Calculated properties

Compound  Space group  System  Method  Remark  Result
ZrSn2O6  Cmmm  temperature: 300  Boltzmann equation in r²SCAN  -  average κ_L at room temperature (BTE, r2SCAN) 27.59 W m⁻¹ K⁻¹; minimum principal component of κ_ph(300 K) from the BTE at the r²SCAN level 22.27 W m⁻¹ K⁻¹; highest-to-lowest directional ratio of lattice thermal conductivity κ_l at room temperature obtained by solving the BTE with r2SCAN force constants 1.69
LiHgAs  Fddd  -  r²SCAN  -  m_e* along b 0.18 m0; electron effective mass along the c axis 0.39 m0; m_e*[100] 0.62 m0
Ca2NiZn  P21/m  -  r²SCAN  -  G 18.6 GPa; E-modulus 48.1 GPa; Poisson's ratio σ 0.29; crystallographic density D_x 3.56 g/cm3; bulk modulus 38.6 GPa; universal elastic anisotropy (A_U) 0.36
Eu3BiO7  P-1  -  r²SCAN  -  CBM effective mass 18.00 m0
LaIr2Si2  P4/nmm  -  r²SCAN  -  electric field gradient V_zz at La 5.59 ×10²¹ V/m²; quadrupole asymmetry parameter for lanthanum 0.00; La NQCC (absolute value) 27.9 MHz; maximum lanthanum nuclear quadrupole resonance (NQR) frequency 5.97 MHz
Sc6IrZn5  Cmmm  -  r²SCAN  -  volume-specific absorption cross-section σ_abs/V of a small sphere in H₂O (400–700 nm) 18 μm²/μm³; volume-specific absorption cross-section σ_abs/V of a small sphere in H₂O (700–1350 nm) 7.2 μm²/μm³
Cs2KCmF6  P-1  -  r²SCAN  -  abs(m_s) on Cm (SOC) 6.18 μ_B; net spin moment μ_S from a spin-orbit calculation 6.83 μB per formula unit
Mg2S3O  P21  -  r²SCAN+D3(BJ)-ATM  -  orientationally averaged electronic relative permittivity ε_r,∞ 5.148; mean long-wavelength refractive index 2.269
Ba12P5N2  C2/m  -  r²SCAN+rVV10  -  bulk modulus B_0 31 GPa
AlV3O6  C2  -  r²SCAN+U  -  formation energy per atom -2.66 eV per atom
GaAl2As3  Pmn21  (100) surface plane, 10.0 Å slab  HSE  -  average nearest-neighbor distance ⟨d_NN⟩ 2.440 Å; extent of the slab's atomic coordinates along the surface normal 8.488 Å; minimum interatomic distance 2.418 Å
HfZrSe2Te2  P-3m1  -  r²SCAN+D3(BJ)  -  cell volume per atom 28.0 Å3/atom
TiNi9Ge2  P4/mmm  -  r²SCAN  -  real dielectric function ε_1(633 nm) -11; imaginary dielectric function ε_2(633 nm) 28
half-Heusler ScPdSb  F-43m  hole-type charge carriers  r²SCAN+SOC  The undoped crystal's own electrons and holes change the coefficient by 10 μV/K or more up to 10¹⁸ per cm³ at 300 K, up to 10¹⁹ at 600 K and up to 10²⁰ at 900 K, and the second set's often at heavier doping and lower temperature too. Those values hang on the gap, and on giving electrons and holes the same relaxation time. HSE06 gives these bands a gap of 0.40 eV  S (900 K, doping 1e+18 cm⁻³) 44 μV K⁻¹; S (900 K, doping 1e+19 cm⁻³) 77 μV K⁻¹; S (900 K, doping 1e+20 cm⁻³) 188 μV K⁻¹; S (900 K, doping 1e+21 cm⁻³) 88 μV K⁻¹
YIrIn5  P4/mmm  (112) surface plane, terminated by 2 In, with YIrIn beneath  r²SCAN  -  vacuum work function 4.22 eV
ScSe/InAs(100) contact  -  -  r²SCAN  -  interfacial energy γ 0.11 J/m2
WO2(SeO3)  Cc  -  r²SCAN  signs depend on the cell's orientation  piezoelectric coefficient d31 12.1 pC/N; piezoelectric coefficient d32 -4.3 pC/N; piezoelectric coefficient d33 -16.4 pC/N; piezoelectric coefficient d35 36.4 pC/N
CsGdBeS3  Cmcm  -  HSE  -  computed minimum direct energy gap 3.59 eV
TiAuAl  P63/mmc  -  r²SCAN  -  G 62.6 GPa; E-modulus 163 GPa; Poisson's ratio σ 0.30; crystallographic density D_x 9.19 g/cm3; bulk modulus 135 GPa; universal elastic anisotropy (A_U) 0.12
CdGaSbS  R3m  N on S's site  HSE  -  (0/−) acceptor level above the valence band 0.03 eV; (0/−) acceptor level below the conduction band 0.88 eV
ZnMg3  P-6m2  -  PET-OMAD-S (machine-learned potential)  -  frequency of the lowest Γ-point optical mode (negative values denote imaginary frequencies) 85.78 cm^-1
Ag2TeCl6  R-3  (11-20) in-plane biaxial strain of +1%, no out-of-plane cell relaxation  r²SCAN+D3(BJ)  doubtful  maximum distance from Cl to its first-shell neighbors 2.917 Å
TmAgHfS4  Imma  -  HSE  4f levels left out  computed energy gap 1.63 eV
Cd2GeSiP4  I-4  germanium vacancy defect, at the defect's most favorable μ limit  r²SCAN with HSE06 band edges  -  defect formation energy at the valence band maximum (q = +3) 1.51 eV; defect formation energy at the valence band maximum (q = +2) 1.00 eV; defect formation energy at the valence band maximum (q = +1) 1.62 eV; defect formation energy at the valence band maximum (q = 0) 2.25 eV; defect formation energy at the valence band maximum (q = -1) 3.86 eV; defect formation energy at the valence band maximum (q = -3) 7.16 eV
Al5C3N  P63/mmc  -  r²SCAN+rVV10  -  magnetic moment 0.00 μ_B/atom
La2Rh3PdGe4  P-4m2  -  r²SCAN  -  real dielectric function ε_1(633 nm) -3.2; imaginary dielectric function ε_2(633 nm) 10
a-Nb2Si2O9 gate dielectric on 4H-SiC  -  -  r²SCAN  a learned potential made the glass  density ρ of the insulating film 2.74 g/cm3; ε_inf (insulator) 2.70
Zr3Co2AuAl3  P-62m  -  r²SCAN+SOC  -  orbital moment of Co for c-axis magnetisation 0.044 μ_B; orbital moment per Co atom (M ∥ a) 0.050 μ_B
ZrNi2B2  I4/mmm  -  r²SCAN  -  reflectance at 450 nm 46 %; reflectance at 550 nm 54 %; reflectance at 633 nm 60 %; reflectance at 650 nm 61 %
MAX-phase Ti2GaN  -  -  r²SCAN+DMFT at 600 K with a fixed double counting, paramagnetic  -  E_g (DMFT, paramagnetic) 0.0 eV; DMFT mass renormalization 1.16; DMFT Sommerfeld coefficient per mole of formula units 4.7 mJ/(mol K²); instantaneous local moment from dynamical mean-field theory 1.53 μ_B; local magnetic moment at long times in dynamical mean-field theory 0.07 μ_B
Mn2HfSnO6  R3  -  r²SCAN+U shifted to the HSE06 gap  -  direct optical absorption onset E_onset at 1 μm⁻¹ 4.11 eV; computed absorption onset energy minus bandgap 0.50 eV; direct optical absorption onset E_onset at 10 μm⁻¹ 5.05 eV; direct-transition absorption coefficient α(589 nm) 0.00 per μm; η_max of an ideal 0.5 μm thick solar cell (direct transitions only) 0.2 %
LaAu2Bi  Fm-3m  -  r²SCAN+rVV10  -  formation energy per atom -0.70 eV per atom